revTPSS gives TaMoN in P4/nmm a ρ of 13.15 g/cm^3 and a total DOS at the Fermi energy of 0.24 per eV per atom.

r2SCAN+rVV10 gives C10H10CoN4O4 in P21/c a rigidity modulus of 14.8 GPa, an E-modulus of 38.9 GPa, a ν of 0.32, a ρ of 2.10 g/cm^3, a bulk modulus (K) of 30.3 GPa and an AU of 2.6.

r²SCAN gives the (100) surface of Ba2InIrO6 in Fm-3m (ending in O over 2 Ba and, on the other side, ending in InIrO4 over O) a surface energy γ̄ (mean of top and bottom surfaces) of 1.19 J/m² and a mean surface stress (fxx + fyy)/2 (tension positive) of 1.5 N/m.

r²SCAN predicts that gold gallium germanide (Au₄GaGe) in P4/mmm has a spectral width of the hyperbolic regime of 0.00 eV and an avg. Im ε_inter for λ from 800 to 2500 nm of 33.

r²SCAN predicts that LaCrO₄(OH) in P2₁/c has a mean atoms-in-molecules (AIM) charge on La of 2.30 e, a mean atoms-in-molecules (AIM) charge on Cr of 2.20 e, a mean atoms-in-molecules (AIM) charge on O of -1.02 e and a mean atoms-in-molecules (AIM) charge on H of 0.58 e.

r²SCAN gives bismuth titanium niobate (Bi₃TiNbO₉) in I4mm a nearest-neighbour bond length d(Ti–O) of 1.77 angstrom, a nearest-neighbour bond length d(Nb–O) of 1.89 angstrom and a nearest-neighbour bond length d(Bi–O) of 2.29 angstrom.

r²SCAN predicts that intermetallic BaPd₄In₂ in I4/mcm has an occupation n_5p per In atom of 2.1 and a DOS-weighted average of E − EF over occupied In 5p states of -2.90 eV.

r2SCAN+rVV10 and r2SCAN gives tetragonal CsAgCl₂ a centre wavenumber of the strongest Raman band of 76 cm^-1, an integrated intensity of the strongest Raman line as a percentage of the total of 52, a scattering efficiency of the strongest Raman line of 170 ×10⁻⁹ per cm per sr, a Raman efficiency (total) of 320 ×10⁻⁹ per cm per sr and a mean ε∞ of 3.05.

r²SCAN predicts that intermetallic BaPtZnIn₂ in P4/nmm has a CIELAB lightness L* of 84, a redness (a*) of -4, a CIELAB b* (+ yellow, − blue) of 13 and a metric chroma C*ab of 14.

r2SCAN shifted to the HSE06 gap gives Na₂Pt(BO₃)₂ in R3̄ an index of refraction at 589 nm for light polarized perpendicular to the c-axis of 2.11 and an index of refraction along c at a wavelength of 589 nm of 1.87.

r2SCAN+rVV10 predicts that sodium tin phosphide (NaSnP) in P6₃mc has a ρ of 3.70 g/cm^3, a decomposition energy (negative if stable) of 35 meV/atom and an E_coh per atom of 3.07 eV atom⁻¹.

r2SCAN+U gives Ac2NiO4 in I4/mmm a Vzz(Ni) of 10.6 ×10²¹ V/m², an EFG asymmetry parameter η at the Ni site of 0.00, a magnitude of the Ni quadrupole coupling constant of 41.4 MHz, a highest nuclear quadrupole resonance frequency of nickel of 20.7 MHz, a Vzz(Ac) of -25.1 ×10²¹ V/m² and an EFG asymmetry parameter η at the Ac site of 0.00.

r²SCAN gives NiRhTaO6 in P42nm an average spin moment ms per Ni site including the moments it induces of 1.76 μB and an average spin moment ms per Rh site including the moments it induces of 1.5 μB.

r²SCAN gives scandium zirconium aluminum carbide (ScZr₂AlC) in P4/mmm a magnitude of the Zr quadrupole coupling constant of 106 MHz, a highest nuclear quadrupole resonance frequency of zirconium of 31.7 MHz, a Vzz(Al) of -0.13 ×10²¹ V/m², an EFG asymmetry parameter η at the Al site of 0.00, a magnitude of the Al quadrupole coupling constant of 0.466 MHz and a highest nuclear quadrupole resonance frequency of aluminum of 0.140 MHz.

r2SCAN and r2SCAN+rVV10 gives K₃BS₃ in P2₁/c an ωLO,max of 843 cm^-1.

r2SCAN+rVV10 gives C10H12ClF6N4OPPtS in P-1 a heat of formation of -0.67 eV atom⁻¹.

r²SCAN gives holmium orthoarsenate (HoAsO₄) in I4₁/amd (calculated at 600 K) a frequency at 50% cumulative lattice thermal conductivity of 65 cm^-1 and a frequency at 90% cumulative lattice thermal conductivity of 171 cm^-1.

r²SCAN predicts that intermetallic IrRh₄(110) in I4/m (4.2 Å thick film) has an average nearest-neighbour interatomic distance of 2.559 angstrom, a height difference between the highest and lowest nuclei in the film of 3.136 angstrom and a smallest interatomic separation of 2.550 angstrom.

r2SCAN shifted to the HSE06 gap predicts that silicon dioxide (SiO₂) in I4/mmm has a photon energy at which the direct absorption coefficient reaches 1 μm⁻¹ of 9.16 eV, a computed absorption edge offset above Eg of 1.91 eV, a photon energy at which the direct absorption coefficient reaches 10 μm⁻¹ of 9.51 eV, a direct optical absorption coefficient α at λ = 589 nm of 0.00 per μm and a photovoltaic efficiency limit of a 0.5 μm film from direct optical transitions of 0.0 %.

r²SCAN gives AgIr2S4 in Fd-3m a DOS(EF) of 0.75 per eV per atom.

r²SCAN gives yttrium nickel ruthenium silicide (YNiRuSi₂) in I4̄m2 (remark: metallic, and in good metals electrons carry most of the heat) a bulk-to-shear modulus ratio of 1.68, a longitudinal sound velocity of 6.57 km s⁻¹, a shear-wave speed cs of 3.79 km s⁻¹, a vm of 4.20 km s⁻¹, a θD of 501 K and a κ_min of 1.3 W/(m K).

r²SCAN gives δ-tantalum mononitride a heat of formation of -0.96 eV atom⁻¹. As measured, TaN (hexagonal) has a formation enthalpy of -251 kJ/mol (298 K).

r2SCAN+rVV10 with HSE06 band edges gives the orthorhombic LaGaO₃(100)/cubic Ge(110) heterojunction a VBO (film − the substrate) of -4.72 eV and a CBO (film − the substrate) of 0.117 eV.

r²SCAN gives intermetallic CaMg₃ in Cmcm a CIELAB lightness L* of 92, a redness (a*) of -2, a CIELAB b* (+ yellow, − blue) of 4 and a metric chroma C*ab of 4.